Calculated properties

trigonal PtNiCo (P3112, no. 151) by DFT-PBEsol => phonon-limited resistivity along the most conductive direction at 300 K 3.36 μΩ-cm, mean current spin polarization ⟨P⟩ (e-ph scattering only) 92 %, absolute value of the average spin polarisation of the phonon-limited current 92 %, maximum spin polarization of the phonon-limited current over all directions 92 %